Simulation summary

Calculations on LiZnPO4·H2O (Pca21) with r²SCAN+SOC yield a SOC-induced valence-band spin splitting of 2 meV and a CB spin splitting of 0.00 meV.
With r²SCAN+SOC, we obtain for trigonal MgHg4S5 (P3m1, No. 156) a SOC-induced valence-band spin splitting of 17 meV, a spin-splitting coefficient α_VB of 0.84 eV Å, a CB spin splitting of 0.00 meV and a SOC-induced spin-splitting parameter α (conduction band) of 0.48 eV Å.